First-principles data

Task: estimate the r2SCAN+rVV10 result for Na4Si2Te5 [P-1, No. 2].
Answer: electrons per atom (filled shells, Si 3p) 2.5, electrons per atom (filled shells, Te 5s) 1.8, band centre from the valence band top (filled shells, Te 5s) -10.35 eV, electrons per atom (filled shells, Te 5p) 4.7 and band centre from the valence band top (filled shells, Te 5p) -1.68 eV

Q: What does r2SCAN give for SrMgZnGa2 [I-4m2, No. 119]?
A: The mean Bader charge (Sr) is 1.35 e, the mean Bader charge (Mg) is 1.44 e, the mean Bader charge (Zn) is -0.39 e and the mean Bader charge (Ga) is -1.20 e.

Q: What does HISS+SOC give for HgZn3Se4 [Pmn21, No. 31]?
A: The theoretical widest gap near the Fermi level is 1.971 eV, the theoretical gap between filled and empty levels is 1.971 eV, the shear modulus (Hill average) is 27.51 GPa, the Young's modulus (Hill average) is 72.27 GPa and the Poisson's ratio (Hill average) is 0.314.

Task: estimate the r2SCAN result for the (100) surface of marcasite FeTe2 [Pnnm] (ending in half a plane of Fe over Te).
Answer: theoretical gap at face 0.00 eV

Task: estimate the r2SCAN result for Eu5O4(SeO3)2Br3 [C2/m, No. 12].
Answer: electrons per atom (filled shells, Eu 5d) 1.2, band centre from the valence band top (filled shells, Eu 5d) -2.83 eV, electrons per atom (filled shells, Eu 4f) 6.2, band centre from the valence band top (filled shells, Eu 4f) -1.16 eV, electrons per atom (filled shells, Se 4p) 2.1 and band centre from the valence band top (filled shells, Se 4p) -5.67 eV

Task: estimate the r2SCAN result for the Ho2CdGe2(100) surface [P4/mbm, No. 127] (Cd termination above Ge).
Answer: work function 4.3 eV

Task: estimate the r2SCAN result for LaTa2O6 [C2/m].
Answer: states at Fermi level with spin-orbit coupling 0.06 per eV per atom and cohesive energy with spin-orbit coupling 7.23 eV/atom

Q: What does r2SCAN with HSE06 band edges give for a Ge-on-Cd antisite defect (Ge_Cd) in cadmium germanium nitride (CdGeN2) [Pna21, No. 33] (chemical potential limit: equilibrium with host decomposition phases) (remark: further charges may be stable)?
A: The formation energy with Fermi level at valence band top (charge +2) is -2.77 eV and the formation energy with Fermi level at valence band top (charge 0) is 1.67 eV.

Q: What does r2SCAN give for Sc3Ni8Pd [R3m]?
A: The plasma frequency is 2.57 eV, the rms Fermi velocity is 1.95 ×10⁵ m/s, the resistivity times mean free path is 16.9 ×10⁻¹⁶ Ω m², the lowest plasma frequency is 2.44 eV, the highest plasma frequency is 2.63 eV and the resistivity times mean free path along best axis is 16.6 ×10⁻¹⁶ Ω m².

Task: estimate the HSE06 result for Sn at the Al position (Sn_Al) in amorphous Al0.5N0.5 (remark: this method missed its lab check in oxides; a learned potential made the glass).
Answer: standard deviation over sites of the vertical level above valence band (charge 0 to +1) 0.49 eV, standard deviation over sites of the vertical level above valence band (charge 0 to -1) 0.50 eV and standard deviation over sites of the vertical level above valence band (charge -1 to 0) 0.62 eV

Q: What does r2SCAN+rVV10 give for vanadium(V) oxide (V2O5) [C2/m, No. 12]?
A: The nearest neighbours (V–O) is 1.58 Å.

Q: What does r2SCAN+rVV10 give for NiO(100) (Fm-3m) on top of Sr3P4(110) (Fdd2)?
A: The work of separation is 0.899 J/m², the shortest distance across is 2.42 Å and the interface dipole is 0.535 eV.

Q: What does r2SCAN give for Mg5CdO6 [C2/m] (at 300 K)?
A: The lattice thermal conductivity (a) is 9.4 W/(m K), the lattice thermal conductivity (b) is 8.2 W/(m K) and the lattice thermal conductivity (c) is 10 W/(m K).

Experiment gives AgCl (Fm-3m) a surface electron affinity of 3 eV.
Q: What does OFR2 give for a (110)-oriented surface of silver chloride (AgCl) [P42/mnm, No. 136] (12.5 Å slab) (remark: doubtful: the cells may differ in a second way, such as a distortion that only some of them made, so their differences needn't come from the stated change)?
A: The surface electron affinity is 4.6 eV.

In the lab, ZrAl3 (phase not stated) shows a work function of 3.31 eV (1400 K, approximate).
Q: What does r2SCAN give for the (100) surface of L12 ZrAl3 [Pm-3m] (ending in ZrAl over 2 Al)?
A: The work function is 4.1 eV.

Task: estimate the RPA@r2SCAN result for PtRu3 [Pm-3m].
Answer: energy of formation 0.0 eV/atom

Task: estimate the r2SCAN result for the Sr5Ti2N6(11-2) surface [C2/c, No. 15].
Answer: surface energy 0.9 J/m2

Q: What does r2SCAN give for CuIn2PS2 [I-4m2, No. 119]?
A: The rms displacement at 298 K (Cu, c) is 0.143 Å, the rms displacement at 298 K (Cu, perpendicular to c) is 0.132 Å, the rms displacement at 298 K (In, c) is 0.105 Å, the rms displacement at 298 K (In, perpendicular to c) is 0.101 Å, the rms displacement at 298 K (P, c) is 0.098 Å and the rms displacement at 298 K (P, perpendicular to c) is 0.097 Å.

Task: estimate the r2SCAN+rVV10 result for the Bi(0001)/ML MoSSe (Se side down) junction.
Answer: unrelaxed work of separation 0.281 J/m², spacing 3.418 Å, work function of the contact 3.920 eV and change of vacuum level on adding the sheet 0.790 eV

Task: estimate the HSE06+SOC result for electron transport in MgBeSi2As4 [I-4, No. 82].
Answer: highest power factor over relaxation time (300 K) 11 ×10¹⁰ W/(m K² s), highest power factor over relaxation time (600 K) 37 ×10¹⁰ W/(m K² s) and highest power factor over relaxation time (900 K) 74 ×10¹⁰ W/(m K² s)

Task: estimate the r2SCAN+rVV10 result for C4H6N4O3S2 [P-1, No. 2].
Answer: energy above hull 236 meV/atom, cohesive energy 4.46 eV/atom and density 1.88 g/cm³

Q: What does r2SCAN give for TmMn6Ge6 [P6/mmm, No. 191]?
A: The states at the Fermi level per eV per atom of its element (Tm 5d) is 0.23, the states at the Fermi level per eV per atom of its element (Mn 3d) is 0.36, the states at the Fermi level per eV per atom of its element (Ge 4s) is 0.007 and the states at the Fermi level per eV per atom of its element (Ge 4p) is 0.093.

Q: What does r2SCAN give for Pt2NiGe [Fmmm, No. 69]?
A: The bulk modulus is 214 GPa.

Q: What does HSE06 give for the Ti2MoC3(001) surface [Pnma, No. 62] (4.6 Å slab)?
A: The theoretical band gap is 0.0 eV.